Calculated properties

| compound | symmetry | method | Pugh ratio (K/G) | speed of longitudinal sound waves [km/s] | shear wave velocity [km/s] | average sound velocity [km/s] | Debye temp. [K] | κL,min [W/(m·K)] |
|---|---|---|---|---|---|---|---|---|
| intermetallic TiVPt2 | P4/mmm, no. 123 | r2SCAN meta-GGA | 1.87 | 5.20 | 2.91 | 3.24 | 392 | 1.0 |